Computed values

Tl₂AgVCl₆ (C2/m, no. 12); r2SCAN+U+rVV10; m*h,b 7.9 m_0; mh* (11° from c) 11 m_0; mh at 11° to the (100) plane normal 19 m_0